Calculated properties

PBEsol run on ScZr2C3 in No. 12 finished: magnetic moment per formula unit = 0.00 μB
r2SCAN run on K4ZnGa12P10 in No. 217 finished: net moment = 0.00 μB/formula unit
r2SCAN run on Hf3IrN in No. 63 finished: total spin moment per formula unit = 0.00 μB
PBE run on La3Al in P4/mmm finished: magnetic moment = 0.00 μB/formula unit
PBE run on MgTi2B2O2 in R-3m finished: net moment = 0.00 μB/formula unit
r2SCAN run on Fe8GaC4 in I4/m (remark: another spin order may be lower) finished: magnetic moment = 13.40 μB/formula unit
PBE run on Pu7Mg5B6 in P31m finished: total magnetization = 0.00 μB per formula unit
LDA run on Mn3Ge in No. 223 (remark: other calculations of this phase find no net moment) finished: total spin moment per formula unit = 1.46 μB
r²SCAN+rVV10 run on WB2S4 in P3m1 finished: magnetic moment per formula unit = 0.00 μB
r2SCAN run on NaSr2Si3O8(OH) in No. 2 finished: magnetic moment = 0.00 μB per formula unit
r2SCAN run on ScMg2 in No. 164 (remark: the magnetic order is undecided) finished: magnetic moment = 0.55 μB per formula unit
PBEsol run on ZnCoP2O7 in No. 1 (remark: another spin order may be lower) finished: total magnetic moment = 3.00 μB/formula unit
r²SCAN+rVV10 run on K2ReCl4F2 in No. 139 finished: net magnetic moment = 0.00 μB per formula unit
LDA run on FeNiSn in F-43m finished: magnetic moment = 3.20 μB/formula unit
r2SCAN run on FeNi2 in Immm finished: total magnetization = 4.21 μB per formula unit
r2SCAN run on CeAg2In in No. 225 (remark: the magnetic order is undecided) finished: total spin moment = 0.00 μB per formula unit
r²SCAN+rVV10 run on Mg4TeSe3 in No. 160 finished: magnetic moment per formula unit = 0.00 μB
PW91 run on FeMnB2 in No. 38 finished: total spin moment = 3.20 μB per formula unit
rVV10 run on Cr2GaC in No. 194 (remark: in its own antiferromagnetic order) finished: total spin moment per formula unit = 0.00 μB
vdW-DF-cx run on AuAlO2 in I-4m2 finished: total magnetic moment = 0.00 μB/formula unit
r2SCAN run on corundum-type Tm2S3 (remark: 4f moments left out) finished: net moment = 0.00 μB/formula unit
sX-LDA run on MgNiN in No. 123 (remark: doubtful; other calculations of this phase find no net moment) finished: total spin moment per formula unit = 1.05 μB
r2SCAN run on In5W8O20 in No. 14 (remark: the magnetic order is undecided) finished: net magnetic moment = 0.65 μB per formula unit
N12 run on VGe2I6 in No. 12 finished: net magnetic moment = 3.00 μB/formula unit
r2SCAN run on Rb2PtC2 in No. 91 finished: total magnetic moment per formula unit = 0.00 μB
r²SCAN+rVV10 run on Cu2TiGa in No. 225 finished: total spin moment = 0.00 μB/formula unit
r²SCAN+rVV10 run on Li4ZnAs2 in No. 160 finished: net moment per formula unit = 0.00 μB
HSE03 run on MnFe2Si3 in No. 65 finished: total magnetization = 6.95 μB per formula unit
LDA run on Zr2NiCuInSn in No. 160 finished: total magnetic moment = 0.00 μB/formula unit
r2SCAN run on Ti3N2 in R-3c finished: total spin moment = 0.00 μB per formula unit
r²SCANh run on FeB-type LaSi finished: net magnetic moment = 0.49 μB per formula unit
r²SCAN+rVV10 run on Ga(NH3)F3 in No. 39 finished: net moment = 0.00 μB/formula unit